{"formula": "tetragonal NdAu₂Al₂", "sg": "P4/nmm", "xc": "DFT (r2SCAN)", "R at λ = 450 nm [%]": 42, "R at λ = 550 nm [%]": 46, "R at λ = 633 nm [%]": 55, "R at λ = 650 nm [%]": 57}
{"formula": "hexagonal Lu₅Ir₃", "sg": "P6₃/mcm", "xc": "DFT (r2SCAN)", "first-neighbor distance r(Lu–Ir) [Å]": 2.79}